Computed values

| formula | symmetry | case | functional | result |
|---|---|---|---|---|
| CaBi2O4 | C2/m | - | revM06 | median optical transition energy 8.896 eV |
| Li$_{7}$TaO$_{6}$ | R3 | - | PBEsol | median optical transition energy 8.467 eV |
| 2H-WTe2 | P63/mmc | at 2 GPa | LDA | median optical transition energy 3.308 eV |
| BeZn3TeS3 | R3m | - | r²SCAN0 | median optical transition energy 7.888 eV |
| Ag3P11 | Cm | - | MN15-L | median optical transition energy 4.554 eV |
| ordered La$_{2}$Se$_{1.5}$S$_{1.5}$ | Pm | (1+1) SL | PBEsol | median optical transition energy 4.758 eV |
| NaGaTe2 | P-4m2 | +0.5% biaxial strain in the (001) plane | r2SCAN | median optical transition energy 4.627 eV; E$_{strain}$ 0.234 meV atom⁻¹; average of the two in-plane principal stresses (tension taken as positive) 0.273 GPa |
| Cs2AgSbF6 | Fm-3m | - | TASK | median optical transition energy 12.52 eV |